Computed values

orthorhombic zinc gallium tin arsenide (ZnGaSnAs3) in Imm2, no. 44 by GGA-PBEsol → bulk modulus 63 GPa
trigonal lithium strontium lead arsenide (Li2SrPbAs2) in P-3m1, no. 164 by GGA-PBEsol (remark: doubtful) → mean electron effective mass 0.12 m_e
monoclinic NaSnBrF2 in P21/m, no. 11 by r²SCAN shifted to the HSE06 gap → refractive index at long wavelengths 1.86, electronic permittivity 3.46, refractive index at 589 nm 1.92, birefringence at long wavelengths 0.183, birefringence at 589 nm 0.219, Abbe number 19
rhombohedral magnesium ruthenium chloride (Mg2RuCl6) in R-3, no. 148 by HSE → theoretical band gap 3.68 eV
monoclinic intermetallic SrMg3Sn2 in C2/m, no. 12 by r²SCAN → resistivity times mean free path along worst axis 73.6 ×10⁻¹⁶ Ω m²
cubic intermetallic Cu7Zn in Fm-3m, no. 225 by r²SCAN → volume 11.7 Å³/atom
monoclinic silver lead sulfide (Ag2Pb2S3) in C2/m, no. 12 by HSE → lowest optical phonon at the zone centre (negative if imaginary) -60.35 cm⁻¹
Na2CeMnSe4 in P2/m by r²SCAN → volume 24.6 Å³/atom
trigonal GeZr4S3Se7 in P3m1, no. 156 by HSE06+D3(BJ) → formation energy -1.36 eV/atom
tetragonal intermetallic Y5RuCu4 in P4/mmm, no. 123 by r²SCAN → width of hyperbolic range 0.00 eV, mean interband ε2 from 800 to 2500 nm 30
Ba2HgAsP in Cmc21 by r²SCAN+rVV10 → volume 31.2 Å³/atom
1T-VSe2 in P-3m1, no. 164 by AM05 (remark: it relaxed far from the starting structure) → volume 22.7 Å³/atom